First-principles data

CsPbLaF6 (No. 143) / r2SCAN+rVV10 / conventional cell volume: 150.7 Å³ / number of formula units Z: 1
Hf6VZn5 (No. 65) / r²SCAN (remark: doubtful) / conventional cell volume: 428.5 Å³ / number of atoms in the cell: 24